Computed values

HSE06 predicts that RuCo2NiSi8 (space group P4/mmm) (+3% biaxial strain in the (001) plane) has an average DOS within approximately ±0.4 eV of the Fermi level of 0.301 states/eV per atom.

PBEsol gives Au_Al in MnAl (manganese aluminum) (space group P4/mmm) (1 in 16) an average DOS within approximately ±0.4 eV of the Fermi level of 0.610 states/eV per atom, an electron spin polarization in an energy window around EF of -36.62 %, a net spin magnetization integrated over the cell of 36.99 Bohr magnetons and a maximum atom-resolved spin moment of 2.368 Bohr magnetons.

vdW-DF2 predicts that Ca2Cu3InGa4 (space group P-4m2) has an average DOS within approximately ±0.4 eV of the Fermi level of 0.429 states/eV per atom.

HSE06 predicts that Pt9CuSn2 (space group P4/mmm) has an average DOS within approximately ±0.4 eV of the Fermi level of 0.549 states/eV per atom.

HSEsol+SOC gives 1T-tantalum(IV) sulfide an average DOS within approximately ±0.4 eV of the Fermi level of 0.402 states/eV per atom.

LDA predicts that Ba3SrAu4Sn2 (space group C2) has an average DOS within approximately ±0.4 eV of the Fermi level of 0.436 states/eV per atom.

rVV10 predicts that PdNb2S2Se4 (space group C2/m) has an average DOS within approximately ±0.4 eV of the Fermi level of 0.222 states/eV per atom.

HISS gives Fe4CoNi15 (space group P4/mmm) an average DOS within approximately ±0.4 eV of the Fermi level of 0.162 states/eV per atom, an electron spin polarization in an energy window around EF of 10.47 % and a maximum atom-resolved spin moment of 3.594 Bohr magnetons.

r²SCAN predicts that neutral Ti_Co (site 1 of 2) in TiNbCo6 (space group P-6m2) (24-atom cell) (remark: doubtful: the average over energy may be far from the value at the Fermi level itself, and can even change the other way) has an average DOS within approximately ±0.4 eV of the Fermi level of 0.947 states/eV per atom.

LDA gives ordered Hf0.5Ti1.5Sn (space group P-3m1) (P-3m1 order with 43% unlike pairs) an average DOS within approximately ±0.4 eV of the Fermi level of 0.948 states/eV per atom.

r²SCAN gives BaGaSi (space group P-6m2) an average DOS within approximately ±0.4 eV of the Fermi level of 0.423 states/eV per atom, a frequency of the highest optical mode at Γ in the computed cell of 350.1 cm^-1 and a mixing energy relative to BaSi2 and BaGa2 in the P-3m1 structure of -53.24 meV per atom.

HSE06 gives MgRuO4 (space group Pnc2) an average DOS within approximately ±0.4 eV of the Fermi level of 0.232 states/eV per atom.

PBEsol gives ordered InSb0.25As0.75 (space group Pm-3m) an average DOS within approximately ±0.4 eV of the Fermi level of 0.526 states/eV per atom, a frequency of the highest optical mode at Γ in the computed cell of 175.9 cm^-1 and a mixing energy relative to InAs and InSb in the Fm-3m structure of 36.61 meV per atom.

r²SCAN gives Sc3Pd2PtSn3 (space group P-6) an average DOS within approximately ±0.4 eV of the Fermi level of 0.357 states/eV per atom.

HSE06 gives Lu substituting for Pt in fluorite-type PtSn2 (space group Fm-3m) (1 in 8) an average DOS within approximately ±0.4 eV of the Fermi level of 0.322 states/eV per atom.

vdW-DF2 gives HfZrInN (space group P2/m) (1 + 1 superlattice) an average DOS within approximately ±0.4 eV of the Fermi level of 0.400 states/eV per atom.

optPBE-vdW predicts that CdSn2Te3 (space group I4/mmm) has an average DOS within approximately ±0.4 eV of the Fermi level of 0.229 states/eV per atom.

r2SCAN+D3(BJ) gives Ti3Zr2SSe9 (space group P3m1) an average DOS within approximately ±0.4 eV of the Fermi level of 0.253 states/eV per atom.

PBEsol gives Sr_Ca in CaPtAl (space group P4/nmm) (1 in 8) an average DOS within approximately ±0.4 eV of the Fermi level of 0.523 states/eV per atom.

r²SCAN gives AgGe2Te3 (space group C2/c) (+2% biaxial strain in the (010) plane, other dimensions held) an average DOS within approximately ±0.4 eV of the Fermi level of 0.454 states/eV per atom, an E_strained − E_unstrained of 7.549 meV per atom and an average of the two in-plane principal stresses (tension taken as positive) of 2.321 GPa.

MS1 predicts that P_N in MgTi4InN2 (space group P-6m2) (1 in 8) has an average DOS within approximately ±0.4 eV of the Fermi level of 0.527 states/eV per atom.

r2SCAN+SOC predicts that Mo3VS8 (space group P63/mmc) has an average DOS within approximately ±0.4 eV of the Fermi level of 0.324 states/eV per atom.

vdW-DF2 predicts that LaScPt2 (space group P4/mmm) has an average DOS within approximately ±0.4 eV of the Fermi level of 0.833 states/eV per atom.

r2SCAN+SOC predicts that Zr_Nb in HfNb2Mo3 (space group P4/mmm) (1 in 8) has an average DOS within approximately ±0.4 eV of the Fermi level of 1.071 states/eV per atom.

LDA gives As substituting for Au in A15 V3Au (space group Pm-3n) (1 in 8) an average DOS within approximately ±0.4 eV of the Fermi level of 1.328 states/eV per atom.

MS0 gives YIn15P16 (space group Im-3m) an average DOS within approximately ±0.4 eV of the Fermi level of 0.442 states/eV per atom.

r2SCAN+rVV10 predicts that ordered Ta0.5Nb0.5Pt2 (space group P-3m1) has an average DOS within approximately ±0.4 eV of the Fermi level of 1.018 states/eV per atom.

HSE06 gives Hf6NO (space group P-3) an average DOS within approximately ±0.4 eV of the Fermi level of 0.350 states/eV per atom.

Experimentally, MnPt (P4/mmm) has an ordered moment of 4.3 μB (tetragonal, for Mn, 290 K). MS-PBEl predicts that L10 platinum manganese has an average DOS within approximately ±0.4 eV of the Fermi level of 0.411 states/eV per atom and a maximum atom-resolved spin moment of 3.888 Bohr magnetons.

LDA predicts that Ta8MnMo (space group P-1) has an average DOS within approximately ±0.4 eV of the Fermi level of 0.930 states/eV per atom.

LAK predicts that NiPdZn2As2 (space group P-4m2) has an average DOS within approximately ±0.4 eV of the Fermi level of 0.316 states/eV per atom.

LDA predicts that V2MoWS8 (space group Pmm2) has an average DOS within approximately ±0.4 eV of the Fermi level of 0.525 states/eV per atom.